Simulation summary

Within r2SCAN with hybrid band edges, P0.7La0.3O2.2/GaN (remark: a learned potential made the glass) is found to have a hole barrier of 1.33 eV.
Fm-3m VN(100) on P6/mmm MgB2(10-11) was studied in r2SCAN+rVV10, where its work of separation equals 1.70 J/m², its shortest distance across equals 1.56 Å and its contact potential equals 0.18 eV.
Within r2SCAN+rVV10, SnGe2F8 in C2/m is found to have a volume of 14.8 Å³ per atom.
Within hybrid DFT (HSE06), CdZn7Te8 in P3m1 is found to have a density of 5.543 g/cm³, a mean distance to the nearest neighbour of 2.674 Å, a lattice constant a of 4.369 Å, a lattice constant c of 28.83 Å and a mean distance from the Te site to its 4 nearest neighbours of 2.686 Å.
Within hybrid DFT (HSE06), Li2GeMoN4 in I-4 (+2% (001) biaxial strain) (remark: without LO-TO splitting) is found to have a highest zone-center phonon of 958 cm⁻¹.
Within DFT (r2SCAN), Pb2HgNpO6 in R3 is found to have an energy above hull of 65 meV/atom, a cohesive energy of 4.52 eV/atom, a density of 9.99 g/cm³ and a formation energy with spin-orbit coupling of -1.732 eV/atom.
NbMo4Cr in P4/mmm was studied in DFT (r2SCAN), where its states at the Fermi level equals 0.43 per eV per atom.
Within DFT (r2SCAN), Cr2MnC in Cmcm is found to have a resistivity times mean free path along worst axis of 41.3 ×10⁻¹⁶ Ω m².
Within DFT (r2SCAN), YRh3Si2 in Imma is found to have an interband ε2 (3 eV) of 10 and an interband ε2 (5 eV) of 7.9.
Within r2SCAN+rVV10, silicon sesquioxide (Si2O3) in R32 is found to have a formation energy of -2.60 eV per atom.
Sc2O2(SeO3) in P21/c was studied in DFT (r2SCAN), where its elastic constant (C44) equals 55.9 GPa, its elastic constant (C55) equals 52.7 GPa, its elastic constant (C66) equals 45.3 GPa, its elastic constant (C15) equals 14.6 GPa, its elastic constant (C25) equals 5.7 GPa and its elastic constant (C35) equals -2.0 GPa.
Within r2SCAN with HSE06 band edges, the v_O defect in CaBi2O4 in C2/c (crystallographic site 8f, atomic coordinates (0.1, 0.06, 0.28)) (remark: further charges may be stable) is found to have a transition level above valence band (+2/+1) of 2.36 eV, a transition level below conduction band (+2/+1) of 1.31 eV, a transition level above valence band (+1/0) of 2.45 eV and a transition level below conduction band (+1/0) of 1.22 eV.
HfCoAs in Pnma was studied in DFT (r2SCAN), where its plasma frequency equals 0.83 eV, its rms Fermi velocity equals 2.33 ×10⁵ m/s, its resistivity times mean free path equals 183 ×10⁻¹⁶ Ω m², its lowest plasma frequency equals 0.68 eV, its highest plasma frequency equals 0.97 eV and its resistivity times mean free path along best axis equals 133 ×10⁻¹⁶ Ω m².
Mg(0001) [P63/mmc]/GaS(0001) [P63/mmc] was studied in r2SCAN+rVV10, where its shortest distance across equals 2.96 Å and its interface dipole equals -0.187 eV.
Within DFT (r2SCAN), SrAg6Si2 in P4/mmm is found to have an electrons per atom (filled shells, Ag 4d) of 9.8, a band centre from the Fermi level (filled shells, Ag 4d) of -5.02 eV, an electrons per atom (filled shells, Si 3p) of 3.5 and a band centre from the Fermi level (filled shells, Si 3p) of -3.04 eV.
The Y_Si defect in α-silicon nitride (6c site (0.08, 0.51, 0), most favorable growth conditions for this defect) was studied in r2SCAN with HSE06 band edges, where its formation energy with Fermi level at valence band top (charge +3) equals 3.77 eV, its formation energy with Fermi level at valence band top (charge +2) equals 3.78 eV, its formation energy with Fermi level at valence band top (charge 0) equals 4.36 eV and its formation energy with Fermi level at valence band top (charge -1) equals 6.14 eV.
Sc2Co3Ge in P63/mmc was studied in DFT (r2SCAN), where its magnetisation equals 0.48 T and its spin polarisation at Fermi level equals 2 %.
Sc2Te3(001) [Fddd]/YNiBi(110) [F-43m] was studied in r2SCAN+rVV10, where its work of separation equals 1.07 J/m², its shortest distance across equals 2.56 Å and its interface dipole equals 0.844 eV.
The (11-20) surface of HfTa2NbC4 in R3m (film thickness 6.3 Å) was studied in DFT (LDA), where its density of states within about 0.2 eV of the Fermi level equals 0.428 states/eV per atom.
Within hybrid DFT (HSE06), HfZrGe2As2 in P4mm is found to have a computed band gap of 0.00 eV.
AlB2-type niobium diboride in P6/mmm was studied in isotropic Eliashberg theory in r2SCAN, where its superconducting temperature by isotropic Eliashberg theory equals 12.4 K. In experiments on NbB2 (P6/mmm), the superconducting temperature is 5.2 K (AlB2 type).
Within r2SCAN+rVV10 with HSE06 band edges, the F_Se defect in ordered Mg0.75Hg0.25Se in Pmn21 (4b lattice site, (x, y, z) = (0.24, 0.34, 0.87), growth limit where this defect forms most easily) (remark: further charges may be stable) is found to have a formation energy with Fermi level in mid gap of 1.44 eV.
Within r2SCAN and r2SCAN+rVV10, CHF2KO4S2 in P21/c is found to have a highest polar longitudinal frequency of 3189 cm-1.
The (001) surface of Ba3Pd4Zn4 in I-43m (film thickness 7.9 Å) was studied in DFT-PBEsol, where its surface energy equals 0.92 J/m².
amorphous Se-Si-As-Ge (26 at.% Si, 22 at.% As and 8 at.% Ge, balance Se) was studied in r2SCAN+rVV10 (remark: a learned potential made the glass), where its density equals 3.752 g/cm³, its Young's modulus equals 20.925 GPa, its mean coordination equals 2.890, its mean bond length equals 2.364 Å and its formation energy equals -0.208 eV/atom.
Sr2MgAu4Al3 in P-4m2 was studied in DFT (r2SCAN), where its resistivity times mean free path along worst axis equals 22.9 ×10⁻¹⁶ Ω m².
FeSi4P4 in P1 was studied in HSE06 + spin-orbit coupling, where its undoped conductivity over relaxation time (best conducting, 900 K) equals 0.00026 ×10¹⁸ per Ω m s, its undoped conductivity over relaxation time (second, 900 K) equals 0.00012 ×10¹⁸ per Ω m s and its undoped conductivity over relaxation time (third, 900 K) equals 7.7e-05 ×10¹⁸ per Ω m s.
La2Cu15Al2 in R-3m was studied in DFT (r2SCAN), where its plasma frequency equals 3.56 eV, its rms Fermi velocity equals 3.53 ×10⁵ m/s, its resistivity times mean free path equals 15.1 ×10⁻¹⁶ Ω m², its lowest plasma frequency equals 3.34 eV, its highest plasma frequency equals 3.96 eV and its resistivity times mean free path along best axis equals 13.0 ×10⁻¹⁶ Ω m².
Within DFT (LDA), CsKSb3 in Fmmm (remark: doubtful: it includes the strain energy of another functional's geometry) is found to have a formation energy of -0.32 eV per atom.
Within DFT (r2SCAN), Ca2AgGa12 in P4/nbm is found to have an electrons per atom (filled shells, Ag 4d) of 9.6, a band centre from the Fermi level (filled shells, Ag 4d) of -6.22 eV, an electrons per atom (filled shells, Ga 4s) of 1.1, a band centre from the Fermi level (filled shells, Ga 4s) of -6.66 eV, an electrons per atom (filled shells, Ga 4p) of 2.2 and a band centre from the Fermi level (filled shells, Ga 4p) of -3.60 eV.
VMnAs2 in Pnnm was studied in DFT (r2SCAN), where its magnetisation equals 0.95 T and its spin polarisation at Fermi level equals 22 %.
Within DFT-PBEsol, VPt in Cmmm is found to have a lowest optical phonon at the zone centre (negative if imaginary) of -79.38 cm⁻¹.